Calculated properties

DFT (LDA) gives monoclinic CGe2Si4Sn (Cm) a conventional cell volume of 298.3 Å³ and a number of atoms in the cell of 16. HSE06+D3 predicts that Li2InAlTe4 (I-4) has a conventional cell volume of 469.9 Å³, a number of formula units Z of 2 and a volume per atom of 29.37 Å³. r²SCAN50 gives rhombohedral SnC (tin carbide) (R3m) a conventional cell volume (hexagonal axes, Z = 84) of 2590 Å³ and a volume per atom of 15.41 Å³. DFT (LDA) predicts that vacancy-ordered double perovskite cesium zirconium iodide has a conventional cell volume of 1436 Å³, a number of formula units Z of 4 and a volume per atom of 39.89 Å³. DFT-PBEsol gives triclinic Cu3Nb2O8 (P-1) (remark: not the ground state) a conventional cell volume of 148.5 Å³ and a number of formula units Z of 1. DFT-HSE06 predicts that monoclinic Bi2F8Fe (C2/m) has a conventional cell volume (22 atoms) of 328.9 Å³. DFT-PBEsol predicts that Cd2HgSeTe2 (P3m1) has a conventional cell volume of 194.1 Å³, a number of formula units Z of 1 and a volume per atom of 32.35 Å³. DFT-PBEsol gives tetragonal BaGe2Ni2O7 (I4/mmm) (remark: not the ground state) a conventional cell volume (Z = 2) of 255.6 Å³. DFT-PBEsol gives V5Mo (C2/m) a conventional cell volume of 159.9 Å³, a number of formula units Z of 2 and a volume per atom of 13.33 Å³. SevenNet-0+D3(BJ) (machine-learned potential) gives rhombohedral Al2BaHfO6 (R32) a conventional cell volume (hexagonal axes) of 324.9 Å³, a number of atoms in the cell of 30 and a volume per atom of 10.83 Å³. r²SCAN+rVV10 gives monoclinic B2Ni2Sc (C2/c) a conventional cell volume (20 atoms) of 218.2 Å³. vdW-DF3-opt2 gives orthorhombic palladium disulfide a conventional cell volume of 227.3 Å³ and a number of formula units Z of 4. DFT-r2SCAN gives cubic AlAuZn (F-43m) a conventional cell volume of 217.2 Å³, a number of atoms in the cell of 12 and a volume per atom of 18.10 Å³. DFT-r2SCAN gives tetragonal O5Rb4U (I4/m) a conventional cell volume (20 atoms) of 474.0 Å³ and a volume per atom of 23.70 Å³. DFT-PBEsol predicts that tetragonal Cd3HgPt4 (I4/mmm) has a conventional cell volume of 268.1 Å³ and a number of formula units Z of 2. DFT-r2SCAN gives rhombohedral AlB2LuO6 (R-3) a conventional cell volume (hexagonal axes, 30 atoms) of 285.1 Å³ and a volume per atom of 9.504 Å³. r²SCAN+U predicts that NaFe3O5 (Pnnm) has a conventional cell volume of 389.9 Å³ and a number of atoms in the cell of 36. DFT (LDA) predicts that MgSc2HfO6 (R-3) has a conventional cell volume (hexagonal axes) of 347.9 Å³, a number of atoms in the cell of 30 and a volume per atom of 11.60 Å³. r²SCAN+SOC predicts that orthorhombic V3W2 (Fmmm) has a conventional cell volume (20 atoms) of 284.0 Å³ and a volume per atom of 14.20 Å³. DFT-r2SCAN predicts that trigonal CoNi2Si3Ta3 (P3m1) has a conventional cell volume (9 atoms) of 136.0 Å³. DFT-PBE gives trigonal CdMgO6Zn4 (P3m1) a conventional cell volume (12 atoms) of 155.9 Å³. DFT-r2SCAN predicts that CuCd2AlSeS3 (Cm) has a conventional cell volume of 359.2 Å³ and a number of formula units Z of 2. DFT-r2SCAN predicts that tetragonal Co2GeNiSi2 (P4mm) has a conventional cell volume (6 atoms) of 67.66 Å³. HSE12 predicts that hexagonal Cu2NiSn2 (P-6m2) has a conventional cell volume of 81.32 Å³ and a number of atoms in the cell of 5. DFT (LDA) predicts that rhombohedral BaHfF6 (barium hexafluorohafnate) (R-3m) has a conventional cell volume (hexagonal axes) of 345.8 Å³ and a number of atoms in the cell of 24. DFT-r2SCAN gives rhombohedral CaPSY (R3m) a conventional cell volume (hexagonal axes, Z = 3) of 280.1 Å³. revTPSS gives rhombohedral ISbSr2 (R-3m) a conventional cell volume (hexagonal axes, Z = 3) of 480.4 Å³ and a volume per atom of 40.03 Å³. vdW-DF-cx gives Sn3S5Te (P31m) a conventional cell volume of 223.2 Å³ and a number of atoms in the cell of 9. PET-OMAD-S (machine-learned potential) gives orthorhombic S8TiVW2 (Cmm2) a conventional cell volume of 428.6 Å³ and a number of atoms in the cell of 24. MS2 gives hexagonal La2P2PdPt (P-6m2) a conventional cell volume of 124.5 Å³, a number of formula units Z of 1 and a volume per atom of 20.75 Å³. DFT-r2SCAN predicts that cubic CZr4 (Pm-3m) has a conventional cell volume (Z = 1) of 99.14 Å³. DFT-r2SCAN gives Cd6Se5Te (P-3m1) a conventional cell volume (12 atoms) of 286.4 Å³ and a volume per atom of 23.86 Å³.